Calculated properties

CuAgI₂ (Pmn2₁) by r2SCAN + spin-orbit coupling -> r2SCAN gap with the coupling 1.36 eV
Na2CeSc2Se6 (C2/m) by r2SCAN + spin-orbit coupling -> r2SCAN gap with the coupling 0.93 eV
PaNaAs₂ (R-3m) by r2SCAN + spin-orbit coupling -> r2SCAN gap with the coupling 1.12 eV
FrScS2 (R-3m) by r2SCAN + spin-orbit coupling -> r2SCAN gap with the coupling 1.87 eV
Cu₃LiO₂ (Ibam) by r2SCAN + spin-orbit coupling -> r2SCAN gap with the coupling 0.92 eV
PtCeCl₆ (C2/m) by r2SCAN + spin-orbit coupling -> r2SCAN gap with the coupling 0.52 eV
pyrite platinum pernitride by r2SCAN + spin-orbit coupling -> r2SCAN gap with the coupling 1.63 eV
ZnSrLi₂F₆ (R3) by r2SCAN + spin-orbit coupling -> r2SCAN gap with the coupling 6.19 eV
CsPO₂N₂H₄ (P4₃2₁2) by r2SCAN + spin-orbit coupling -> r2SCAN gap with the coupling 5.39 eV
LuSeF (Pnma) by r2SCAN + spin-orbit coupling -> r2SCAN gap with the coupling 3.24 eV
Tl2NbSCl5 (I4mm) by r2SCAN + spin-orbit coupling -> r2SCAN gap with the coupling 1.85 eV
In₈Te₁₂S₃ (C2/c) by r2SCAN + spin-orbit coupling -> r2SCAN gap with the coupling 1.24 eV
C₉H₁₀N₄O (P-1) by r2SCAN + spin-orbit coupling -> r2SCAN gap with the coupling 3.71 eV
Cs₂Al₂O₉P₂ (P-1) by r2SCAN + spin-orbit coupling -> r2SCAN gap with the coupling 5.76 eV
ZnSr₂AsP (P2₁/m) by r2SCAN + spin-orbit coupling -> r2SCAN gap with the coupling 0.82 eV
CsGeICl₂ (Cm) by r2SCAN + spin-orbit coupling -> r2SCAN gap with the coupling 1.02 eV